Simulation summary

Mg2GeSiN4 [I-4] by LDA → cell volume (16 atoms) 175.0 Å³